DFT results

C20H24N2 (P-1) by r²SCAN+rVV10 -> energy separation ΔE to the next valence band 0.00 eV
intermetallic CrRu₆Ga₅ (No. 65) by r2SCAN meta-GGA -> main component Vzz of the EFG tensor at Cr 0.47 ×10²¹ V/m², η of the EFG at Cr 0.73, absolute value of the nuclear quadrupole coupling constant of chromium 1.69 MHz, highest-frequency Cr NQR line 0.915 MHz
intermetallic La₂NiPd₃Ga₂ (No. 156) by r2SCAN meta-GGA -> stiffness coefficient c11 158 GPa, stiffness coefficient c12 79.1 GPa, stiffness coefficient c13 63.0 GPa, stiffness coefficient c33 108 GPa, stiffness coefficient c44 24.7 GPa, stiffness coefficient c14 2.4 GPa
intermetallic TiAu₂Zn (No. 139), lattice fixed to that of TiPd₂Zn by HSE06 hybrid DFT -> DOS within ~0.2 eV of EF 0.489 states/eV per atom, mean Fermi velocity ⟨vF⟩ 4.270 10⁵ m/s
NaPF6 (Fm-3m), holes by HSE06 + SOC (remark: The holes are so heavy that they may hop rather than move in bands, which the calculation assumes) -> Seebeck coefficient S at T = 300 K and doping concentration 1e+18 cm⁻³ 858 uV/K, Seebeck coefficient S at T = 300 K and doping concentration 1e+19 cm⁻³ 660 uV/K, Seebeck coefficient S at T = 300 K and doping concentration 1e+20 cm⁻³ 461 uV/K, Seebeck coefficient S at T = 300 K and doping concentration 1e+21 cm⁻³ 262 uV/K
HfTi5N5 (Cm) by r2SCAN meta-GGA -> shear modulus 153 GPa, Young's modulus E 378 GPa
Pd2InO4 (I41/a) by r2SCAN meta-GGA -> formation energy -1.0 eV atom⁻¹
CdIn₂GeO₆ (No. 148) by SCAN -> reciprocal of the direction-averaged inverse hole effective mass 1.630 m_0
scandium niobium oxide (Sc₃NbO) (No. 221) by r2SCAN meta-GGA -> volume dependence of the magnetic moment, ∂ln m/∂ln V 4.71, bulk modulus B 105 GPa
InSCl (P21/c) by r²SCAN+rVV10 -> average volume per atom 24 Å³/atom
intermetallic PdPt₃Ga₄ (No. 146) by r2SCAN meta-GGA -> wavelength at the reflectance minimum 630 nm, reflectivity at the dip wavelength 48 %
Al₄PAsSb₂ (No. 82) by r2SCAN meta-GGA -> lowest optical phonon frequency at Γ (imaginary shown as negative) 88.14 1/cm, average lattice thermal conductivity at 300 K 35.17 W/m-K, lattice thermal conductivity perpendicular to the c axis at 300 K 35.82 W/m-K, c-axis κ_lat at 300 K 33.89 W/m-K, isotropic average of the lattice thermal conductivity tensor at 300 K in the absence of isotopic disorder 35.90 W/m-K
KAs₄O₆(N₃) (No. 191), (0001) surface plane, a half layer of K termination above 3 O, from the bulk band edges by r2SCAN meta-GGA -> valence band maximum below the vacuum level 4.9 eV
Y₂CuB₄O₁₀ (No. 14), at T = 600 K by r2SCAN meta-GGA -> median heat-carrier MFP 18 nm, median phonon group velocity (heat-carrying modes) 4.1 km/s, median heat-carrier lifetime 5.1 ps
Ni2AuSn (Cmcm) by MACE-MPA-0 (machine-learned potential) -> formation energy -0.1 eV atom⁻¹
FeCrTe4 (P2/m) by r²SCAN+rVV10 -> shear modulus 13.0 GPa, Young's modulus E 35.0 GPa, Poisson ratio 0.34, mass density 6.71 g/cc, bulk modulus B 34.6 GPa, universal anisotropy index A^U 3.6
HfVO4 (P-421m), on the lattice of HfNbO4 by HSE06 hybrid DFT -> maximum atom-resolved spin moment 1.010 μ_B
lanthanum iridium platinum phosphide (La₂Ir₂Pt₂P₃) (No. 119), (1 0 0) surface plane, thickness t = 8.2 Å by DFT (PBEsol) -> work function φ 4.1 eV
zirconium titanium nickel antimonide (Zr₂TiNi₄Sb₄) (No. 121), at T = 300 K by r2SCAN meta-GGA -> upper cut-off frequency enclosing 50% of the integrated spectral thermal conductivity κ(ω) for 100 nm grains 73 1/cm, upper cut-off frequency enclosing 90% of the integrated spectral thermal conductivity κ(ω) for 100 nm grains 164 1/cm
strontium titanium nitride (SrTiN₂) (No. 129), Vac_Ti by r²SCAN with HSE06 band edges -> ε(3-/4-) − Ev 1.90 eV, Ec − ε(3-/4-) 0.05 eV
RbBa₂SbO₅ (No. 71) by r2SCAN meta-GGA -> electron effective mass along [100] 0.40 m_0, electron effective mass along the c axis 0.47 m_0, b-axis electron effective mass 0.63 m_0
Ba3Nb on amorphous Al2O3 by r²SCAN with HSE06 band edges (remark: a learned potential made the glass; doubtful) -> p-type Schottky barrier 5.031 eV
intermetallic Hf₂CrAl (No. 123) by r2SCAN meta-GGA -> perceptual lightness L* 78, color coordinate a* 1, yellowness (b*) -4, CIELAB chroma 4
rhombohedral GaF₃, at T = 300 K by r2SCAN meta-GGA -> κL ∥ a (within one 100 nm grain) 7.5 W/m-K, κL along b in a single 100 nm grain 7.5 W/m-K, lattice contribution to the thermal conductivity along c within one grain of size 100 nm 10 W/m-K